First-principles data

| compound | space group | functional | result |
|---|---|---|---|
| trigonal HfCSi₂O₈ | P3 | DFT-PBEsol | cell volume 181.2 Å³; number of atoms in the cell 12 |
| rhombohedral KIF₆ | R3̄m | DFT-PBEsol | volume of the conventional unit cell (hexagonal axes) 439.1 Å³; number of atoms in the cell 24 |
| GePbCSn | Pmm2 | DFT-PBE | unit cell volume (Z = 1) 96.75 Å³ |
| Zr3Pt2LiZn3 | P-62m | DFT-PBEsol | volume of the unit cell 151.5 Å³; number of atoms in the cell 9; volume per atom 16.83 Å³ |
| orthorhombic GaAg₇ | Fmmm | DFT-r2SCAN | cell volume 546.7 Å³; number of formula units Z 4 |
| In2GaP3 | C2/m | PET-OMat-S (machine-learned potential) | conventional cell volume 505.0 Å³; number of formula units Z 4 |
| rhombohedral WRu₃O₈ | R3̄ | PET-OMAD-S (machine-learned potential) | unit-cell volume (hexagonal axes, Z = 3) 344.7 Å³ |
| Sb | Im-3m | PET-OMAD-S (machine-learned potential) | cell volume V (2 atoms) 51.88 Å³; volume per atom 25.94 Å³ |
| Cs2AgNpI6 | P-3m1 | r²SCAN+U | cell volume 453.8 Å³; number of formula units Z 1 |
| hexagonal InAuSc | P6₃/mmc | PET-MAD-S 1.6 (machine-learned potential) | unit cell volume (6 atoms) 120.8 Å³ |
| monoclinic In₂Al₂NPAs₂ | C2 | PET-OMAD-S (machine-learned potential) | cell volume (Z = 4) 670.8 Å³; volume per atom 20.96 Å³ |
| monoclinic BiCs₃F₆ | P2₁/c | DFT-r2SCAN | volume of the conventional unit cell 495.8 Å³; number of formula units Z 2 |
| SnPb3Se4 | Pm-3m | DFT-PBE | unit cell volume (Z = 1) 235.5 Å³ |
| orthorhombic Bi₂Na₂S₃Se | Imm2 | DFT (LDA) | cell volume 370.0 Å³; number of formula units Z 2 |
| orthorhombic RuSc₂FeTe₆ | F222 | r²SCAN+rVV10 | conventional cell volume (Z = 8) 2131 Å³ |
| trigonal TaTiS₃Te | P3m1 | PBE+D3(BJ) | cell volume 120.6 Å³; number of formula units Z 1; volume per atom 20.10 Å³ |
| triclinic C₃Br₆ | P1̄ | PET-OMAD-S+D3(BJ) (machine-learned potential) | cell volume V (18 atoms) 421.2 Å³ |
| tetragonal Ni₂Ta₂Y | I4/mmm | N12 | unit cell volume 175.4 Å³; number of formula units Z 2 |
| PrScPt2Ge2 | C2/m | DFT-PBEsol | conventional cell volume 224.9 Å³; number of formula units Z 2 |
| hexagonal Ga₃In₅Tl₃AuCs₈ | P6₃ | r²SCAN+rVV10 | unit cell volume 1627 Å³; number of atoms in the cell 40; volume per atom 40.68 Å³ |
| rocksalt BaSe | Fm3̄m | PET-OMAD-S (machine-learned potential) | unit-cell volume (8 atoms) 282.5 Å³; volume per atom 35.31 Å³ |
| Pb2HfNbO6 | P4/mmm | SevenNet-0 (machine-learned potential) | cell volume 141.5 Å³; number of formula units Z 1; volume per atom 14.15 Å³ |
| triclinic GaNi₁₅CoY₄Ca₆Si₃ | P1̄ | DFT-r2SCAN | conventional cell volume 931.8 Å³; number of atoms in the cell 60 |
| cubic ZrCa₆S₈ | Fm3̄m | AM05 | unit cell volume 1418 Å³; number of formula units Z 4 |